Compound, Symmetry, Theory, Result
tetragonal Mg2NiIr3Si4, P-4m2, DFT (r2SCAN), energy above hull 54 meV/atom; cohesive energy 5.47 eV/atom; states at Fermi level 0.37 per eV per atom; unenhanced Sommerfeld coefficient 8.8 mJ/(mol K²); density 8.74 g/cm³; formation energy with spin-orbit coupling -0.646 eV/atom
tetragonal CrAl14, P4_2/mnm, DFT (r2SCAN), energy above hull 89 meV/atom; cohesive energy 3.55 eV/atom; states at Fermi level 0.41 per eV per atom; unenhanced Sommerfeld coefficient 14.4 mJ/(mol K²); density 2.99 g/cm³
orthorhombic Y6Ir2Ga, Immm, DFT (r2SCAN), energy above hull 42 meV/atom; cohesive energy 5.31 eV/atom; states at Fermi level 0.67 per eV per atom; unenhanced Sommerfeld coefficient 14.13 mJ/(mol K²); density 7.13 g/cm³; formation energy with spin-orbit coupling -0.656 eV/atom
orthorhombic HfTiAs2Te2, Imm2, DFT (r2SCAN), energy above hull 33 meV/atom; cohesive energy 4.37 eV/atom; states at Fermi level 0.12 per eV per atom; unenhanced Sommerfeld coefficient 1.68 mJ/(mol K²); density 8.16 g/cm³; formation energy with spin-orbit coupling -0.814 eV/atom
monoclinic Hf4CuGe4, C2/m, DFT (r2SCAN), energy above hull 19 meV/atom; cohesive energy 5.61 eV/atom; states at Fermi level 0.36 per eV per atom; unenhanced Sommerfeld coefficient 7.65 mJ/(mol K²); density 11.34 g/cm³; formation energy with spin-orbit coupling -0.626 eV/atom
trigonal LiEuPd2As2, P-3m1, DFT (r2SCAN), energy above hull 0.0 meV/atom; cohesive energy 3.85 eV/atom; states at Fermi level 0.56 per eV per atom; unenhanced Sommerfeld coefficient 7.92 mJ/(mol K²); density 7.91 g/cm³
monoclinic CsUTe2F, P2_1/m, r²SCAN+rVV10, energy above hull 7 meV/atom; cohesive energy 4.46 eV/atom; states at Fermi level 0.49 per eV per atom; unenhanced Sommerfeld coefficient 5.75 mJ/(mol K²); density 5.87 g/cm³; formation energy with spin-orbit coupling -1.930 eV/atom
tetragonal AuInAl, P4/nmm, DFT (r2SCAN), energy above hull 22 meV/atom; cohesive energy 3.51 eV/atom; states at Fermi level 0.28 per eV per atom; unenhanced Sommerfeld coefficient 1.95 mJ/(mol K²); density 9.10 g/cm³; formation energy with spin-orbit coupling -0.409 eV/atom
TaRu2Be, Fm-3m, DFT (r2SCAN), energy above hull 64 meV/atom; cohesive energy 6.50 eV/atom; states at Fermi level 0.76 per eV per atom; unenhanced Sommerfeld coefficient 7.20 mJ/(mol K²); density 12.04 g/cm³; formation energy with spin-orbit coupling -0.415 eV/atom
monoclinic Sc2Cu2P3, C2/m, DFT (r2SCAN), energy above hull 34 meV/atom; cohesive energy 4.72 eV/atom; states at Fermi level 0.08 per eV per atom; unenhanced Sommerfeld coefficient 1.40 mJ/(mol K²); density 4.63 g/cm³
tetragonal YbCr2Si2, I4/mmm, DFT (r2SCAN), energy above hull 0.0 meV/atom; cohesive energy 4.12 eV/atom; states at Fermi level 0.98 per eV per atom; unenhanced Sommerfeld coefficient 11.55 mJ/(mol K²); density 6.54 g/cm³; formation energy with spin-orbit coupling -0.467 eV/atom
rhombohedral Li3Pu3TaS8, R-3m, DFT (r2SCAN), energy above hull 62 meV/atom; cohesive energy 4.81 eV/atom; states at Fermi level 0.48 per eV per atom; unenhanced Sommerfeld coefficient 16.9 mJ/(mol K²); density 6.04 g/cm³; formation energy with spin-orbit coupling -1.719 eV/atom
orthorhombic La2AuN, Cmcm, DFT (r2SCAN), energy above hull 73 meV/atom; cohesive energy 5.16 eV/atom; states at Fermi level 0.66 per eV per atom; unenhanced Sommerfeld coefficient 6.20 mJ/(mol K²); density 9.05 g/cm³; formation energy with spin-orbit coupling -1.147 eV/atom
orthorhombic La2Pt6SnSi, Pmmn, DFT (r2SCAN), energy above hull 57 meV/atom; cohesive energy 6.01 eV/atom; states at Fermi level 0.53 per eV per atom; unenhanced Sommerfeld coefficient 12.4 mJ/(mol K²); density 12.7 g/cm³; formation energy with spin-orbit coupling -0.986 eV/atom
cubic Ca12Au6Al, Im-3, DFT (r2SCAN), energy above hull 84 meV/atom; cohesive energy 3.14 eV/atom; states at Fermi level 0.75 per eV per atom; unenhanced Sommerfeld coefficient 33.4 mJ/(mol K²); density 4.99 g/cm³; formation energy with spin-orbit coupling -0.559 eV/atom
V4NiRh4, I4/mmm, DFT (r2SCAN), energy above hull 84 meV/atom; cohesive energy 5.34 eV/atom; states at Fermi level 1.00 per eV per atom; unenhanced Sommerfeld coefficient 21.24 mJ/(mol K²); density 9.44 g/cm³
monoclinic Sc7C2Cl10, C2/m, DFT (r2SCAN), energy above hull 4 meV/atom; cohesive energy 5.03 eV/atom; states at Fermi level 0.23 per eV per atom; unenhanced Sommerfeld coefficient 10.3 mJ/(mol K²); density 2.97 g/cm³
tetragonal Y3V2N6, I4/mmm, DFT (r2SCAN), energy above hull 0.0 meV/atom; cohesive energy 6.16 eV/atom; states at Fermi level 0.21 per eV per atom; unenhanced Sommerfeld coefficient 5.5 mJ/(mol K²); density 5.60 g/cm³
hexagonal Y6FeSn2, P-62m, DFT (r2SCAN), energy above hull 42 meV/atom; cohesive energy 4.46 eV/atom; states at Fermi level 0.32 per eV per atom; unenhanced Sommerfeld coefficient 6.75 mJ/(mol K²); density 5.45 g/cm³; formation energy with spin-orbit coupling -0.475 eV/atom
Ca2Sn3, Cmce, DFT (r2SCAN), energy above hull 137 meV/atom; cohesive energy 3.28 eV/atom; states at Fermi level 0.44 per eV per atom; unenhanced Sommerfeld coefficient 5.20 mJ/(mol K²); density 4.90 g/cm³; formation energy with spin-orbit coupling -0.493 eV/atom
monoclinic Zr3Ni3Ga8, C2/m, DFT (r2SCAN), energy above hull 93 meV/atom; cohesive energy 4.34 eV/atom; states at Fermi level 0.59 per eV per atom; unenhanced Sommerfeld coefficient 19.6 mJ/(mol K²); density 7.71 g/cm³
tetragonal Fe2CoRh, P4/mmm, DFT (r2SCAN), energy above hull 11 meV/atom; cohesive energy 5.09 eV/atom; states at Fermi level 0.65 per eV per atom; unenhanced Sommerfeld coefficient 6.12 mJ/(mol K²); density 9.14 g/cm³
cubic BaRhGa, P2_13, DFT (r2SCAN), energy above hull 59 meV/atom; cohesive energy 4.03 eV/atom; states at Fermi level 0.58 per eV per atom; unenhanced Sommerfeld coefficient 4.08 mJ/(mol K²); density 6.57 g/cm³
monoclinic Sr3Ag2Si4, C2/m, DFT (r2SCAN), energy above hull 53 meV/atom; cohesive energy 3.76 eV/atom; states at Fermi level 0.41 per eV per atom; unenhanced Sommerfeld coefficient 8.73 mJ/(mol K²); density 4.47 g/cm³
monoclinic Ti8NiBi2, C2/m, DFT (r2SCAN), energy above hull 80 meV/atom; cohesive energy 4.38 eV/atom; states at Fermi level 0.79 per eV per atom; unenhanced Sommerfeld coefficient 20.5 mJ/(mol K²); density 7.33 g/cm³; formation energy with spin-orbit coupling -0.114 eV/atom
monoclinic Na2CuRhO4, P2/m, DFT (r2SCAN), energy above hull 0.0 meV/atom; cohesive energy 4.11 eV/atom; states at Fermi level 0.06 per eV per atom; unenhanced Sommerfeld coefficient 1.20 mJ/(mol K²); density 5.51 g/cm³
orthorhombic V5Fe6Sn, Immm, DFT (r2SCAN), energy above hull 118 meV/atom; cohesive energy 4.57 eV/atom; states at Fermi level 0.70 per eV per atom; unenhanced Sommerfeld coefficient 19.9 mJ/(mol K²); density 7.44 g/cm³; formation energy with spin-orbit coupling -0.020 eV/atom
hexagonal IrZnIn2, P6_3/mmc, DFT (r2SCAN), energy above hull 54 meV/atom; cohesive energy 3.59 eV/atom; states at Fermi level 0.21 per eV per atom; unenhanced Sommerfeld coefficient 2.00 mJ/(mol K²); density 11 g/cm³; formation energy with spin-orbit coupling -0.232 eV/atom
Y6Sn2SbSe3, C2/m, r²SCAN+rVV10, energy above hull 23 meV/atom; cohesive energy 5.23 eV/atom; states at Fermi level 0.21 per eV per atom; unenhanced Sommerfeld coefficient 6.1 mJ/(mol K²); density 5.81 g/cm³; formation energy with spin-orbit coupling -1.570 eV/atom
cubic YScPdZn, F-43m, DFT (r2SCAN), energy above hull 55 meV/atom; cohesive energy 4.04 eV/atom; states at Fermi level 0.56 per eV per atom; unenhanced Sommerfeld coefficient 5.24 mJ/(mol K²); density 6.30 g/cm³
monoclinic Fe2Pd8Bi, C2/m, DFT (r2SCAN), energy above hull 20 meV/atom; cohesive energy 4.21 eV/atom; states at Fermi level 0.53 per eV per atom; unenhanced Sommerfeld coefficient 13.8 mJ/(mol K²); density 11.45 g/cm³; formation energy with spin-orbit coupling -0.149 eV/atom
tetragonal La8Sn5S, I-4, DFT (r2SCAN), energy above hull 81 meV/atom; cohesive energy 4.68 eV/atom; states at Fermi level 0.65 per eV per atom; unenhanced Sommerfeld coefficient 21.6 mJ/(mol K²); density 6.31 g/cm³; formation energy with spin-orbit coupling -1.062 eV/atom